| formula | space group | theory | result |
|---|---|---|---|
| cubic Cl2Sr | - | r2SCAN+rVV10 | avg. Bader charge (Sr) 1.65 e; avg. Bader charge (Cl) -0.83 e |
| FePd6Sb | P4/mmm, No. 123 | r2SCAN | avg. Bader charge (Fe) 0.86 e; avg. Bader charge (Pd) -0.25 e; avg. Bader charge (Sb) 0.65 e |
| BEuPt4 | P6/mmm, No. 191 | r2SCAN | avg. Bader charge (Eu) 1.52 e; avg. Bader charge (Pt) -0.46 e; avg. Bader charge (B) 0.34 e |
| Pb2In3PaSe6 | C2/m | r2SCAN+rVV10 | avg. Bader charge (Pb) 0.94 e; avg. Bader charge (In) 0.64 e; avg. Bader charge (Pa) 2.09 e; avg. Bader charge (Se) -0.98 e |
| Nb7Te12 | C2/m, No. 12 | r2SCAN+rVV10 | avg. Bader charge (Nb) 1.15 e; avg. Bader charge (Te) -0.67 e |
| C18H18O4 | P-1, No. 2 | r2SCAN+rVV10 | avg. Bader charge (C) 0.21 e; avg. Bader charge (H) 0.06 e; avg. Bader charge (O) -1.18 e |
| Pd4Sc5Si6 | Immm, No. 71 | r2SCAN | avg. Bader charge (Sc) 1.58 e; avg. Bader charge (Pd) -1.04 e; avg. Bader charge (Si) -0.62 e |
| matlockite-type ClOPr | - | r2SCAN | avg. Bader charge (Pr) 2.19 e; avg. Bader charge (O) -1.39 e; avg. Bader charge (Cl) -0.80 e |